Simulation summary

Within DFT-PBEsol, the (010) surface of CaMoO3 in Pnma is found to have a surface energy of 1.3 J/m2.
a (011)-oriented ordered Ba1.5Ca0.5Sn surface in Ibam, no. 72 (Sn termination above Ba) was studied in DFT-r2SCAN, where its surface energy equals 0.5 J/m2.
Within DFT-r2SCAN, a (111)-oriented CoCs2F6 surface in Fm-3m, no. 225 (nonmagnetic calculation) is found to have a surface energy of 0.1 J/m2.
Within DFT-r2SCAN, a (111)-oriented Cs2Zn2S3O12 surface in P213, no. 198 (remark: perhaps lowered by a distortion) is found to have a surface energy of 0.5 J/m2.
Within DFT-r2SCAN, the (10-2) surface of Ta6Nb3Ru in P21/m is found to have a surface energy of 2.5 J/m2.
The (111) surface plane of cuprokalininite (Cr2CuS4) (a half-occupied layer of Cr termination above Cu) was studied in DFT-r2SCAN, where its surface energy equals 1.0 J/m2.
The (111) surface of Rb2LiAlF6 in Fm-3m was studied in DFT-r2SCAN, where its surface energy equals 0.3 J/m2.
a (100)-oriented AgGe2Br5 surface in C2/m, no. 12 was studied in r2SCAN+rVV10, where its surface energy equals 0.1 J/m2.
Within rev-vdW-DF2, a (100)-oriented AlV5 surface in Cmmm, no. 65 (film 8.6 angstroms in thickness) (remark: doubtful: it includes the strain energy of another functional's geometry) is found to have a surface energy of 2.6 J/m2.
Within DFT-r2SCAN, a (11-1)-oriented ordered Sc0.25Al0.75N surface in Cm, no. 8 is found to have a surface energy of 1.9 J/m2.
Within r2SCAN+D4, a (10-1)-oriented P2Br4 surface in P-1, no. 2 is found to have a surface energy of 0.1 J/m2.
Within DFT-r2SCAN, a (11-23)-oriented Ti2S3 surface in R-3, no. 148 (a half-occupied layer of Ti termination above 3 S) is found to have a surface energy of 0.6 J/m2.
a (111)-oriented L12 Rh3Ta surface in Pm-3m, no. 221 was studied in DFT-PBEsol, where its surface energy equals 2.8 J/m2.
Within DFT-r2SCAN, a (112)-oriented Al2NbTi surface in I4/mmm, no. 139 is found to have a surface energy of 1.9 J/m2.
a (100)-oriented PdTl2Se2 surface in Pbam, no. 55 (Tl termination above Se and Pd) was studied in r2SCAN+rVV10, where its surface energy equals 0.5 J/m2.
Within optB88-vdW, a (11-20)-oriented AlPtSr2 surface in R3m, no. 160 (film 4.3 angstroms in thickness) (remark: doubtful: it includes the strain energy of another functional's geometry) is found to have a surface energy of 0.6 J/m2.
a (10-3)-oriented Sc5Si2S3 surface in C2/m, no. 12 was studied in DFT-r2SCAN, where its surface energy equals 0.8 J/m2.
Within DFT-PBEsol, a (11-20)-oriented NiPtCo4 surface in P6/mmm, no. 191 (film 4.0 angstroms in thickness) is found to have a surface energy of 2.3 J/m2.
a (11-20)-oriented Zr3O surface in P6322, no. 182 (film 14.0 angstroms in thickness) was studied in SevenNet-0 (machine-learned potential), where its surface energy equals 1.8 J/m2.
a (100)-oriented Sn4Mn4La3 surface in Immm, no. 71 (Sn4Mn4La3 termination above Sn4Mn4La3) was studied in DFT-r2SCAN, where its surface energy equals 1.2 J/m2.
Within DFT-r2SCAN, a (411)-oriented Ta4Ba3O12 surface in Im-3m, no. 229 is found to have a surface energy of 1.2 J/m2.
a (010)-oriented As2TeS2 surface in Cmc21, no. 36 was studied in r2SCAN+rVV10, where its surface energy equals 0.2 J/m2.
Within DFT-r2SCAN, a (21-31)-oriented CuScSi surface in P-62m, no. 189 is found to have a surface energy of 1.8 J/m2.
a (001)-oriented ZrP2S8 surface in P-4n2, no. 118 (S termination above a half-occupied layer of S, P and S) was studied in r2SCAN+rVV10, where its surface energy equals 0.3 J/m2.
The (11-20) surface of Rb2K2CdP2 in R-3m (14.5 Å film) was studied in SG4 (remark: doubtful: it includes the strain energy of another functional's geometry), where its surface energy equals 0.2 J/m2.
Within DFT-r2SCAN, a (111)-oriented ZnRh2Ge surface in Fm-3m, no. 225 (a half-occupied layer of Zn termination above Rh) is found to have a surface energy of 1.5 J/m2.
The (113) surface of K2ZrGe2O7 in C2/c was studied in r2SCAN+rVV10, where its surface energy equals 1.2 J/m2.
a (211)-oriented ZnAg2Br2Cl2 surface in Pmn21, no. 31 was studied in r2SCAN+rVV10 (remark: perhaps lowered by a distortion), where its surface energy equals 0.3 J/m2.
Within r2SCAN+D3(BJ), the (001) surface of Ba2MgO3 in C2/c (12.5 Å film) is found to have a surface energy of 0.9 J/m2.
The (40-1) surface of Y2SnTe4 in C2/m was studied in r2SCAN+rVV10, where its surface energy equals 0.4 J/m2.
a (110)-oriented MgBa4Sb3O12 surface in Im-3m, no. 229 was studied in DFT-r2SCAN, where its surface energy equals 0.7 J/m2.
Within DFT-r2SCAN, a (11-20)-oriented HfMgAs2 surface in R-3m, no. 166 (film 11.4 angstroms in thickness) is found to have a surface energy of 1.1 J/m2.